Simulation summary

[GLLB-SC] hawleyite (CdS): harmonic mean of the directional hole effective masses = 0.380 m_e [experiment: CdS (P63mc): hole mass 0.8 m_e (density-of-states)]
[r2SCAN, from the optical spectrum] Bi2YTe (Cmcm, no. 63): plasma frequency of the Drude term = 4.02 eV
[GGA-PBEsol] AlB2-type VB2: mass density = 5.242 g/cm³, ⟨dNN⟩ = 1.907 Å, a = 2.981 Å, unit-cell parameter c = 2.987 Å, mean V-site bond distance (CN = 12) = 2.279 Å [experiment: density 5.1 g/cm³ (hexagonal, theoretical density), a = 2.998, c = 3.057 Å (AlB2 type)]
[a learned potential, quasi-harmonic to first order, on a structure that the potential relaxed and DFT didn't] CaF2 (Fm-3m): average linear thermal expansion coefficient at 300 K (machine-learning potential) = 17.7 ppm/°C, average coefficient of linear thermal expansion between 300 and 1000 K from a machine-learned interatomic potential = 19.5 ppm/°C, Grüneisen parameter γ at 300 K (MLIP) = 1.72, αV KT (300 K, ML potential) = 4.60 MPa/K, a-axis CTE at 300 K (MLIP) = 17.7 ppm/°C, linear thermal expansion coefficient along the b axis at 300 K from a machine-learned potential = 17.7 ppm/°C [experiment: linear thermal expansion coefficient 18.7 10⁻⁶/K, Grüneisen parameter 1.723 (fluorite, 273.15 K), linear thermal expansion coefficient 19 10⁻⁶/K (approximate)]
[r²SCAN] NaGaB2O5 (Cc): bulk modulus = 28 GPa
[GW (G0W0 from PBE)] TiSiC2 (R3m, no. 160), (0001)-plane biaxial strain: +1.5%: calculated min. direct gap = 1.986 eV
[PET-OMat-S (machine-learned potential)] ordered In0.25Ga0.75Sb (R3m, no. 160): lowest optical-branch frequency at the BZ center (negative for an imaginary mode) = 28.85 cm-1
[GGA-PBEsol] ordered In0.5Ga0.5N (P-4m2, no. 115), +2% biaxial strain in (110), no Poisson relaxation: ΔE vs. the undeformed cell = 10.80 meV per atom, ⟨σ∥⟩ (tension positive) = 6.331 GPa
[r2SCAN+D4] NbSBr3 (P63/m, no. 176): net magnetic moment μ = 0.00 μ_B/atom
[r2SCAN+rVV10] BPH4 (Amm2, no. 38): mean atomic volume = 10.0 A^3/atom
[GLLB-SC] AlSb (F-43m, no. 216), +2.25% strain along the [111] axis, no transverse cell relaxation: harmonic mean of the directional hole effective masses = 0.214 m_e [experiment: unstrained AlSb (zincblende, F-43m): hole mass 0.4 m_e (300 K)]
[rev-vdW-DF2] SnGeSSe (P21/m, no. 11), sheet, 1L (remark: doubtful): cleaving energy = 0.44 J/m²
[GGA-PBE] dhcp Al(0001) slab, slab thickness = 16.2 Å: workfunction = 3.86 eV [experiment: Al (α-Al, fcc, Fm-3m): work function 4.28 eV]
[r²SCAN] BiAgCs2Cl6 double perovskite (Fm-3m, no. 225): maximum eigenvalue of the hole effective-mass tensor = 0.49 m_e, separation ΔE between the top valence band and the next lower band at the hole band edge = 0.72 eV, minimum interband spacing to the next-higher band over near-edge electron states = 1.70 eV, closest approach in energy of the top valence band to the next lower band around the VBM = 0.62 eV, energy separation between the CBM and the opposite-spin conduction band edge = 0.00 eV, splitting between the spin-up and spin-down valence band maxima = 0.00 eV
[r2SCAN+rVV10] Au3TeBr (R3m, no. 160): net magnetic moment μ = 0.00 μ_B/atom
[DFT-LDA] ε-InSe (P-6m2), sheet, 1 layer: cleaving energy = 0.16 J/m²